Simulation summary

With DFT-r2SCAN, we obtain for EuSbF$_{8}$ (P2$_{1}$/m, monoclinic) an effective mass of electrons along the crystallographic b axis of 22 m₀.

With r2SCAN+rVV10, we obtain for C$_{10}$H$_{9}$ClO$_{2}$ (P$\bar{1}$, triclinic) an electron effective mass along a direction 23° from [1$\bar{1}$1] of 2.1 m₀, an electron effective mass along a direction 23° from [10$\bar{1}$] of 6.3 m₀ and an electron effective mass along a direction 23° from [110] of 19 m₀.

Calculations on Mn$_{3}$FeCr$_{8}$O$_{16}$ (Cm, monoclinic) with r2SCAN+U yield an effective mass of electrons along the crystallographic b axis of 1.1 m₀, a m$_{e}$* along [101] of 1.1 m₀ and a m$_{e}$* along [10$\bar{1}$] of 1.2 m₀.

With DFT-r2SCAN, we obtain for Na$_{3}$InAs$_{2}$ (P2$_{1}$/c, monoclinic) an electron effective mass along a direction 7° from [10$\bar{1}$] of 0.10 m₀, an effective mass of electrons along the crystallographic b axis of 0.11 m₀ and a m$_{n}$* at 23° to the bc-plane normal of 0.12 m₀.